compound	space group	theory	remark	result
S1 Se3 Ti5	Cm, no. 8	PET-OMAD-S (machine-learned potential)	-	unit cell volume 308.6 Å³; number of atoms in the cell 18
Se3 Te1 Ti2	R3m, no. 160	r2SCAN+rVV10	-	unit cell volume (hexagonal axes) 424.5 Å³; number of formula units Z 3
As1 Ca1 Mo1 O6	P312, no. 149	DFT-PBEsol	doubtful	cell volume 111.0 Å³; number of formula units Z 1
Fe3 Li8 N6	Cc, no. 9	DFT-r2SCAN	-	unit cell volume (Z = 4) 658.9 Å³